First-principles data

| compound | symmetry | case | theory | result |
|---|---|---|---|---|
| BiVO4 | Pbcn | F on O's site, site 8d at 0.15 0.31 0.04 | r2SCAN with HSE06 band edges | zero-phonon transition energy for hole capture by the q = 0 defect 2.55 eV; E_rel (h⁺ capture at q = 0) 0.91 eV; average phonon energy ⟨ħω⟩ for hole trapping at a defect of charge 0 69 meV; S (Huang–Rhys, lower bound) for h⁺ capture at q = 0 13.2; ΔEb (classical, nonradiative hole capture, q = 0) 0.74 eV |
| CaRhBi | Pnma | (100) surface, 3.6 Å film | r2SCAN meta-GGA | VBM depth below vacuum 3.5 eV |